DFT results

Boltzmann equation in r²SCAN+U predicts that Mg₃MnO₄ (Cmmm) (temperature: 300) (remark: without scattering by spins) has an average lattice thermal conductivity at 300 K from the Boltzmann transport equation with r2SCAN+U of 19.39 W/m·K, a lattice thermal conductivity along the least conductive direction at 300 K (r2SCAN+U) of 17 W/m·K and a κL,max/κL,min at 300 K from the r²SCAN+U phonon BTE of 1.30.